r²SCAN predicts that Ba2CuF7 [C2/c] has a Fröhlich α (holes) of 25.7 and an effective LO phonon energy ħω_LO of 29 meV.
r²SCAN predicts that monoclinic Cu₃TaTeSe₂S [Cm] has a Fröhlich α (holes) of 0.092, a binding energy E_pol of a hole polaron of 3.0 meV, a polaron mass for holes of 0.59 m_0 and an effective LO phonon energy ħω_LO of 32 meV.